formula & space group & theory & result \\
\hline
CaZnGeBi2 & P-6m2 & r2SCAN+rVV10 & unit-cell volume (10 atoms) 301.5 Å³ \\
LaCuMg & #189 & optB86b-vdW & unit-cell volume (Z = 3) 220.4 Å³ \\
Al$_{4}$RhYLaSi$_{2}$ & #107 & r2SCAN meta-GGA & unit-cell volume 352.4 Å³; number of formula units Z 2 \\
CdHgTe2 & Fdd2 & r2SCAN meta-GGA & unit-cell volume (32 atoms) 1133 Å³; volume per atom 35.41 Å³ \\
LuPaO4 & R-3m & HSE06 hybrid DFT & unit-cell volume (hexagonal axes, 18 atoms) 227.0 Å³ \\
BiIn$_{2}$As & #115 & PET-MAD-S 1.6 (machine-learned potential) & unit-cell volume (Z = 1) 132.3 Å³ \\
CuCd$_{2}$Pt$_{3}$ & #164 & r2SCAN meta-GGA & unit-cell volume 95.49 Å³; number of formula units Z 1 \\
Ca6TiS8 & Fm-3m & r2SCAN meta-GGA & unit-cell volume 1419 Å³; number of atoms in the cell 60 \\